{"formula": "La2(CN2)NBr", "sg": "Cmmm", "xc": "HSE06 hybrid DFT", "calculated direct band gap [eV]": 3.31, "calculated band-gap energy (incl. SOC) [eV]": 2.62}
{"formula": "Sr4As2O", "sg": "I4/mmm", "case": "N incorporated on the O sublattice", "xc": "r2SCAN+rVV10 with HSE06 band edges", "remark": "further charges may be stable", "ZPL (e⁻ capture at q = 0) [eV]": 1.38, "Franck-Condon shift d_FC for capture of an electron by a center of charge 0 [eV]": 0.32, "average vibrational quantum for electron capture by a centre of charge 0 [meV]": 24, "lower-bound Huang-Rhys factor for capture of an electron by the defect with charge 0": 13.4, "classical energy barrier to non-radiative electron capture by the defect in charge state 0 [eV]": 0.89, "emission maximum assuming radiative electron capture by a center of charge 0 [eV]": 1.07}
{"formula": "AlGaN (Al content 36.7%)", "sg": "P63mc", "case": "random alloy", "xc": "r2SCAN meta-GGA", "volume [Å³/atom]": 11.0}
{"formula": "cassiterite (tin dioxide)", "case": "under uniaxial strain of +1.2% in the [001] direction", "xc": "r2SCAN meta-GGA", "a [Å]": 4.746, "c lattice constant [Å]": 3.246, "theoretical density [g/cm³]": 6.845, "mean nearest-neighbor separation [Å]": 2.056, "shortest O–X distance (X in the first shell) [Å]": 2.056, "largest O–ligand distance in the first coordination shell [Å]": 2.080, "experimental value": "unstrained SnO2 (cassiterite, P42/mnm): density 7 g/cm³ (synthetic); unstrained SnO2 (rutile, P42/mnm): a = 4.737, c = 3.186 Å (low temperature)"}
{"formula": "indium sulfide", "sg": "Imm2", "xc": "r2SCAN+rVV10 and r2SCAN", "single-crystal elastic constant C11 [GPa]": 77.9, "single-crystal elastic constant C12 [GPa]": 7.9, "single-crystal elastic constant C13 [GPa]": 21.0, "single-crystal elastic constant C22 [GPa]": 52.6, "single-crystal elastic constant C23 [GPa]": 25.3, "single-crystal elastic constant C33 [GPa]": 33.5}
{"formula": "C10H12N4O", "sg": "P2/c", "xc": "r2SCAN with spin–orbit coupling", "VB spin splitting [meV]": 0.00, "k-linear spin-splitting coefficient of the valence band [eV Å]": 0.00, "spin-orbit-induced spin splitting in the conduction band [meV]": 0.00, "SOC-induced spin-splitting parameter α (conduction band) [eV Å]": 0.00}
{"formula": "PbHg4SeTe4", "sg": "Imm2", "xc": "DFT-LDA", "calculated VBM–CBM gap [eV]": 0.46}
{"formula": "Ba2MgBiSb", "sg": "Cmc21", "case": "Sb vacancy", "xc": "r2SCAN+rVV10 with HSE06 band edges", "remark": "further charges may be stable", "ZPL (e⁻ capture at q = +2) [eV]": 0.64, "Franck-Condon shift d_FC for capture of an electron by a center of charge +2 [eV]": 0.21, "average vibrational quantum for electron capture by a centre of charge +2 [meV]": 15, "lower-bound Huang-Rhys factor for capture of an electron by the defect with charge +2": 14.3, "classical energy barrier to non-radiative electron capture by the defect in charge state +2 [eV]": 0.22, "emission maximum assuming radiative electron capture by a center of charge +2 [eV]": 0.43}
{"formula": "LaMnN3", "sg": "P-1", "xc": "r2SCAN meta-GGA", "single-crystal elastic constant C44 [GPa]": 44.9, "single-crystal elastic constant C55 [GPa]": 51.0, "single-crystal elastic constant C66 [GPa]": 27.2, "single-crystal elastic constant C14 [GPa]": -5.8, "single-crystal elastic constant C15 [GPa]": -42.4, "single-crystal elastic constant C16 [GPa]": -14.9}
{"formula": "C7H9N", "sg": "C2/c", "xc": "r2SCAN+rVV10", "main component V_zz of the EFG tensor at N [×10²¹ V/m²]": -9.88, "EFG asymmetry parameter η at the N site": 0.36, "N quadrupolar coupling constant C_Q (absolute value) [MHz]": 4.88, "maximum nitrogen nuclear quadrupole resonance (NQR) frequency [MHz]": 4.10}
{"formula": "BaIn2Se4", "sg": "Fddd", "case": "Ba-site vacancy, 8b lattice site, (x, y, z) = (0.12, 0.12, 0.62), growth limit where this defect forms most easily", "xc": "r2SCAN+rVV10 with HSE06 band edges", "E_form (E_F at midgap) [eV]": 1.21}
{"formula": "Ca2SnGe2", "sg": "P4/mbm", "xc": "r2SCAN meta-GGA", "DOS at the Fermi level (SOC included) [per eV per atom]": 0.39}
{"formula": "CsLiBaP2O7", "sg": "P21/c", "xc": "r2SCAN meta-GGA", "single-crystal elastic constant C11 [GPa]": 74.8, "single-crystal elastic constant C12 [GPa]": 17.3, "single-crystal elastic constant C13 [GPa]": 19.9, "single-crystal elastic constant C22 [GPa]": 58.3, "single-crystal elastic constant C23 [GPa]": 29.3, "single-crystal elastic constant C33 [GPa]": 67.6}
{"formula": "Y8Sn3Te4Se", "sg": "R-3m", "xc": "r2SCAN+rVV10", "DOS at the Fermi level (SOC included) [per eV per atom]": 0.26}
{"formula": "Ag2Al2Se3S", "sg": "C2", "case": "S vacancy, in the growth that favours it most", "xc": "r2SCAN with HSE06 band edges", "E_form (E_F at midgap) [eV]": 1.90}
{"formula": "palmierite-type Ba3Nb2O8", "sg": "R-3m", "xc": "r2SCAN meta-GGA", "incompressibility [GPa]": 74}